{"compound": "hexagonal Y3NiAl5", "space_group": "P-62m", "method": "DFT (r2SCAN)", "conventional cell volume (9 atoms) [Å³]": 180.3}
{"compound": "monoclinic RbMnI3", "space_group": "Cc", "method": "DFT (r2SCAN)", "unit cell volume (20 atoms) [Å³]": 954.0, "volume per atom [Å³]": 47.70}
{"compound": "Sc2O", "space_group": "P-3m1", "method": "DFT-PBEsol", "unit-cell volume [Å³]": 45.54, "number of formula units Z": 1, "volume per atom [Å³]": 15.18}
{"compound": "hexagonal WPt3", "space_group": "P-6m2", "method": "DFT (r2SCAN)", "cell volume (Z = 1) [Å³]": 61.68}
{"compound": "cubic Mn2FeGe", "space_group": "F-43m", "method": "MACE-MPA-0 (machine-learned potential)", "volume of the unit cell (16 atoms) [Å³]": 189.4}
{"compound": "orthorhombic Ca4NiZn3", "space_group": "Pmm2", "method": "DFT (r2SCAN)", "unit cell volume (8 atoms) [Å³]": 200.0}
{"compound": "Sc2Pt5Al", "space_group": "Pbam", "method": "DFT (r2SCAN)", "volume of the unit cell (16 atoms) [Å³]": 253.0}
{"compound": "rhombohedral Nb3C2", "space_group": "R3m", "method": "DFT-PBEsol", "unit cell volume (hexagonal axes) [Å³]": 191.6, "number of formula units Z": 3}
{"compound": "orthorhombic C4H6I2N2Zn", "space_group": "Cmcm", "method": "r²SCAN+rVV10", "unit cell volume (Z = 4) [Å³]": 998.5, "volume per atom [Å³]": 16.64}
{"compound": "hexagonal MgRh3B", "space_group": "P6_3/mmc", "method": "PET-OMAD-S (machine-learned potential)", "unit cell volume (Z = 2) [Å³]": 129.7, "volume per atom [Å³]": 12.97}
{"compound": "trigonal SrCa2N2", "space_group": "P-3m1", "method": "DFT-PBEsol", "conventional cell volume [Å³]": 90.35, "number of formula units Z": 1}
{"compound": "α-tetraphosphorus tetrasulfide", "space_group": "C2/c", "method": "r²SCAN+D4", "unit cell volume (Z = 4) [Å³]": 748.2}
{"compound": "rhombohedral ScGa3O6", "space_group": "R3", "method": "MACE-MPA-0 (machine-learned potential)", "volume of the unit cell (hexagonal axes) [Å³]": 314.4, "number of atoms in the cell": 30}
{"compound": "TiNbCo4", "space_group": "F-43m", "method": "PET-OMat-S (machine-learned potential)", "unit cell volume [Å³]": 298.3, "number of atoms in the cell": 24}
{"compound": "rhombohedral PtHg", "space_group": "R-3m", "method": "DFT (r2SCAN)", "unit-cell volume (hexagonal axes) [Å³]": 108.5, "number of atoms in the cell": 6}
{"compound": "orthorhombic Rb3CrS4", "space_group": "Fmm2", "method": "DFT (r2SCAN)", "unit cell volume (Z = 4) [Å³]": 996.2}
{"compound": "NaCdAs", "space_group": "P4/nmm", "method": "DFT (r2SCAN)", "unit cell volume [Å³]": 141.5, "number of formula units Z": 2, "volume per atom [Å³]": 23.59}
{"compound": "C15 LaRu2", "space_group": "Fd-3m", "method": "PBE+D3", "unit cell volume [Å³]": 443.8, "number of formula units Z": 8}
{"compound": "tetragonal Ba4AgZn", "space_group": "P4/mmm", "method": "optPBE-vdW", "unit cell volume [Å³]": 260.0, "number of formula units Z": 1}
{"compound": "trigonal Cd2SSe", "space_group": "P3m1", "method": "LAK", "volume of the conventional unit cell (4 atoms) [Å³]": 113.8, "volume per atom [Å³]": 28.46}
{"compound": "monoclinic Sn4Se3S5", "space_group": "Cm", "method": "PBE+D3(BJ)", "conventional cell volume (24 atoms) [Å³]": 569.1}
{"compound": "tetragonal NaLuCr2O8", "space_group": "I-4", "method": "DFT (r2SCAN)", "unit-cell volume (24 atoms) [Å³]": 278.4, "volume per atom [Å³]": 11.60}
{"compound": "orthorhombic Pd3Cu", "space_group": "Pmmm", "method": "HSE03", "volume of the unit cell [Å³]": 57.37, "number of atoms in the cell": 4}
{"compound": "orthorhombic Sr4Hf4O11", "space_group": "Amm2", "method": "DFT (r2SCAN)", "volume of the conventional unit cell [Å³]": 543.2, "number of atoms in the cell": 38}
{"compound": "orthorhombic In2SSe2", "space_group": "Imm2", "method": "PET-OMat-S (machine-learned potential)", "unit-cell volume [Å³]": 302.0, "number of atoms in the cell": 10}
{"compound": "orthorhombic LaAlS3", "space_group": "Pnma", "method": "DFT-PBE", "volume of the unit cell (Z = 4) [Å³]": 417.6}
{"compound": "Mg3Pt3Zn2", "space_group": "Immm", "method": "PET-OMat-S (machine-learned potential)", "cell volume (Z = 2) [Å³]": 249.9}
{"compound": "R-manganese(IV) oxide", "method": "PBE+D3(BJ)", "remark": "not the ground state", "unit cell volume (12 atoms) [Å³]": 120.7}
{"compound": "monoclinic ScSbO4", "space_group": "P2_1/c", "method": "hybrid DFT (HSE06)", "cell volume V [Å³]": 141.1, "number of atoms in the cell": 12, "volume per atom [Å³]": 11.76}
{"compound": "CsHgBr3", "space_group": "Pm-3m", "method": "DFT-PBEsol", "volume of the unit cell [Å³]": 170.7, "number of atoms in the cell": 5}
{"compound": "monoclinic HgCdO2", "space_group": "C2/m", "method": "DFT (r2SCAN)", "unit cell volume [Å³]": 129.7, "number of formula units Z": 2, "volume per atom [Å³]": 16.21}
{"compound": "cubic NbRu4Al", "space_group": "F-43m", "method": "hybrid DFT (HSE06)", "unit cell volume (Z = 4) [Å³]": 356.5}